First-principles data

| crystal | system | functional | remark | result |
|---|---|---|---|---|
| zincblende Si0.5Ge0.5 | gallium atom occupying a silicon lattice site paired with a gallium atom occupying a silicon lattice site, an ordered alloy | HSE06 | shallow levels aren't counted | most positive stable charge state 0 e; lowest stable net charge -2 e |
| zincblende zinc(II) selenide | aluminum atom occupying a zinc lattice site paired with the selenium vacancy | HSE06 | shallow levels aren't counted | most positive stable charge state 3 e |